Within HSE06, electrons trapped by the film itself in amorphous aluminum-hafnium-oxygen (25 at.% Al, 12.5 at.% Hf and 62.5 at.% O) (remark: this method missed its lab check; a learned potential made the glass) is found to have a σ[ε_vert(-1→0) − E_VBM] over sites of 0.39 eV and a σ[ε_vert(-2→-1) − E_VBM] over sites of 0.68 eV.